Calculated properties

- BaAu2SnS4 (C2221), Al dopant on a Sn site: DFT-HSE06 acceptor level (-1/0) above Ev 0.05 eV, acceptor level (-1/0) below Ec 1.43 eV